Calculated properties

Formula  Symmetry  Method  Result
GdMnO4  P4/nmm  r²SCAN+U  volume of the conventional unit cell (Z = 2) 137.8 Å³
NiMn  R-3m  MEAM (force field)  cell volume V (hexagonal axes) 70.16 Å³; number of atoms in the cell 6
BaSr11Fe8O24  C2/m  r²SCAN+U  unit cell volume 1234 Å³; number of formula units Z 2; volume per atom 14.02 Å³
Ta3CuAl2  P2/m  r2SCAN  volume of the unit cell 95.76 Å³; number of atoms in the cell 6; volume per atom 15.96 Å³
Sr<sub>3</sub>Hf<sub>2</sub>SnO<sub>9</sub>  P4/mmm  r2SCAN  unit cell volume 205.5 Å³; number of formula units Z 1
HfCuSi  Pnma  r2SCAN  cell volume V 179.8 Å³; number of atoms in the cell 12; volume per atom 14.98 Å³
NiGaAl<sub>2</sub>  P4<sub>2</sub>/mnm  PBE  unit-cell volume 252.2 Å³; number of formula units Z 4
SiGe<sub>2</sub>  P6<sub>2</sub>22  r2SCAN  conventional cell volume 159.8 Å³; number of atoms in the cell 9